DFT results

Compound, Symmetry, Functional, DOS at the Fermi level [per eV per atom]
Sr5Zn4In, #123, r²SCAN, 0.67
NiRuGaAl, #216, r²SCAN, 0.42
Sc4MgAg, P4/mmm, r²SCAN, 0.67
YZrIr, Pnma, r²SCAN, 0.85
LaYNiPd, Amm2, r²SCAN, 0.66
LaRhPdGa2, #119, r²SCAN, 0.60
EuNi5P3, #63, r²SCAN, 0.54
MgHfCo2, #225, r²SCAN, 0.37